Calculated properties

When B2 IrAl (space group Pm-3m) (at 300 K) is calculated with r2SCAN, the cubic anharmonic force as a percentage of the harmonic force at classical thermal displacements is 13, the four-phonon share of heat-carrying phonon scattering in per cent is 19 and the coherences' conductivity κ$_{C}$ as a percentage of total lattice thermal conductivity is 0.00.
We ran r2SCAN+U on CoAlTeO$_{6}$ (space group No. 15) and found that its shortest Al–O distance is 1.89 Å, its shortest Te–O distance is 1.92 Å and its shortest Co–O distance is 2.03 Å.
When C$_{6}$H$_{18}$N$_{4}$O$_{4}$ (space group No. 14) is calculated with r2SCAN+rVV10, the bulk elastic modulus is 17 GPa.
We ran r2SCAN on La$_{6}$CoZnIn$_{2}$ (space group No. 148) and found that its electric field gradient V$_{zz}$ at In is 5.70 ×10²¹ V/m², its EFG asymmetry parameter η at the In site is 0.00, its size of the In NMR quadrupolar coupling C$_{Q}$ is 106 MHz and its frequency of the uppermost In NQR line is 17.7 MHz.
When LaNiRhGaP (space group No. 129) is calculated with r2SCAN, the electric field gradient V$_{zz}$ at La is 3.63 ×10²¹ V/m², the EFG asymmetry parameter η at the La site is 0.00, the size of the La NMR quadrupolar coupling C$_{Q}$ is 18.1 MHz, the frequency of the uppermost La NQR line is 3.87 MHz, the electric field gradient V$_{zz}$ at Ni is 0.44 ×10²¹ V/m² and the EFG asymmetry parameter η at the Ni site is 0.00.
When thallium indium disulfide (TlInS$_{2}$) (space group No. 166) is calculated with r2SCAN with spin–orbit coupling, the spin-orbit-induced spin splitting in the valence band is 0.00 meV, the VB spin-splitting coefficient α is 0.00 eV Å, the conduction-band spin splitting is 0.00 meV and the SOC-induced spin-splitting parameter α (conduction band) is 0.00 eV Å.
When Mg$_{5}$Bi$_{2}$ (space group No. 15) is calculated with r2SCAN+rVV10, the electronic density of states at the Fermi level N(E$_{F}$) is 0.38 per eV per atom.
When Cs2NaLuAs2 (space group Ibam) is calculated with r2SCAN+rVV10, the average volume per atom is 34 Å^3/atom.